{"formula": "hexagonal MgAgZn", "sg": "P-6m2", "xc": "r2SCAN meta-GGA", "resistivity times mean free path along worst axis [×10⁻¹⁶ Ω m²]": 13.1}
{"formula": "monoclinic Al4SnSe7", "sg": "Pc", "case": "In(Sn)", "xc": "DD-RSH-CAM", "transition level above valence band (+1/0) [eV]": 1.43, "transition level below conduction band (+1/0) [eV]": 2.22, "transition level above valence band (0/-1) [eV]": 1.53, "transition level below conduction band (0/-1) [eV]": 2.12}
{"formula": "tetragonal CaMg30VO32", "sg": "P4/mmm", "xc": "r2SCAN+U", "highest phonon frequency [cm-1]": 717, "highest longitudinal phonon frequency at gamma [cm-1]": 700, "mean phonon frequency [cm-1]": 393, "Debye temperature of the mean phonon frequency [K]": 754, "widest phonon gap [cm-1]": 8, "zero point energy [meV/atom]": 73.1}
{"formula": "tetragonal SmB5C", "sg": "P4mm", "case": "(001) plane strained biaxially by +1%, remaining dimensions unchanged", "xc": "SevenNet-l3i5 (machine-learned potential)", "energy relative to the unstrained cell [meV/atom]": 2.323, "mean in-plane stress, positive in tension [GPa]": 3.757}